Computed values

W3Se5Te [Cm] by rev-vdW-DF2 → unit cell volume (Z = 2) 387.9 Å³